DFT results

* triclinic Ba2MoSnAs4 (P1, #1): r²SCAN net magnetisation per formula unit 0.00 Bohr magnetons
* MnFe3Co2SnSi (P-4m2): HSE (remark: doubtful: the cell isn't fully relaxed; another spin order may be lower) net magnetisation per formula unit 15.8 Bohr magnetons
* tetragonal V4CrIr5 (P4/mmm, #123): r²SCAN net magnetisation per formula unit 0.00 Bohr magnetons
* hexagonal NbGe2 (P6222, #180): r²SCAN net magnetisation per formula unit 0.00 Bohr magnetons
* Ba3IrC (Immm): r2SCAN+rVV10 net magnetisation per formula unit 0.00 Bohr magnetons
* monoclinic CrTcF8 (C2/c, #15): r²SCAN net magnetisation per formula unit 0.00 Bohr magnetons
* LiSrGaN2 (C2/m): r²SCAN net magnetisation per formula unit 0.00 Bohr magnetons
* tetragonal Y5Mg3 (P4/mmm, #123): r²SCAN net magnetisation per formula unit 0.00 Bohr magnetons